BaSr$_3$Cu$_4$O$_6$ (P1, no. 1) was studied in r²SCAN, where its unit-cell volume equals 265.9 Å³ and its number of atoms in the cell equals 14.

Within r2SCAN+rVV10, In$_2$AlS$_4$ (Imma, no. 74) is found to have a unit-cell volume (28 atoms) of 598.1 Å³ and a volume per atom of 21.36 Å³.

In$_2$Al$_5$As$_6$Bi (R3m, no. 160) was studied in PET-OMAD-S (machine-learned potential), where its unit-cell volume (hexagonal axes, 42 atoms) equals 1063 Å³.

Within PBEsol, In$_2$Ga$_3$As$_2$P$_3$ (Imm2, no. 44) is found to have a unit-cell volume of 462.9 Å³, a number of formula units Z of 2 and a volume per atom of 23.14 Å³.

Within PBE, delta-Ni$_2$Al$_3$ (P$\bar{3}$m1, no. 164) is found to have a unit-cell volume (5 atoms) of 69.40 Å³.

Within r2SCAN+rVV10, NaTl$_2$InI$_4$ (P2/m, no. 10) is found to have a unit-cell volume (8 atoms) of 316.4 Å³.

Sr$_2$SnZrO$_6$ (P4/mmm, no. 123) was studied in rigid-ion Morse (force field), where its unit-cell volume equals 139.3 Å³ and its number of formula units Z equals 1.

Within PBEsol, TaAuCuZn (F$\bar{4}$3m, no. 216) is found to have a unit-cell volume (Z = 4) of 241.0 Å³ and a volume per atom of 15.06 Å³.